First-principles data

1. Ti(SeO$_{3}$)(SeO$_{4}$) (P3): r²SCAN+rVV10 volume per atom 14.3 Å3/atom
2. sample of GaSb with 10^17.3 Be and 10^19.2 B dopant atoms per cubic centimeter that was grown at 700 °C (anion share 0.5, hydrogen pressure 10^−1 bar) before annealing at 700 °C: VASP (PBEsol with hybrid band edges) (remark: in holes, at the solubility limit) log₁₀ of the upper limit on doping in cm⁻³ 19.34
3. Co$_{2}$F$_{7}$ (P$\bar{1}$): r²SCAN+U volume per atom 12.1 Å3/atom
4. Li$_{2}$Th$_{3}$As$_{2}$O$_{4}$ (I4/mmm), temperature: 300: Boltzmann equation in PET-MAD, on a structure that the potential relaxed and DFT didn't mean LTC at room temperature (phonon Boltzmann equation, machine-learned force field) 6.88 W m-1 K-1, BTE-calculated κ$_{latt}$ in the direction of easiest heat flow at room temperature (ML interatomic potential) 9.18 W m-1 K-1, lowest directional lattice thermal conductivity at room temperature from the Boltzmann transport equation with a machine-learning interatomic potential 2.30 W m-1 K-1, anisotropy factor κ$_{lat}$(max)/κ$_{lat}$(min) at room temperature from the BTE with MLIP force constants 3.99, Tr(κ$_{L}$)/3 of the isotope-pure crystal at room temperature from the phonon Boltzmann equation with an ML interatomic potential 7.12 W m-1 K-1, mean ratio of phonon linewidth to phonon frequency at room temperature from the Boltzmann equation with MLIP force constants 1.4 %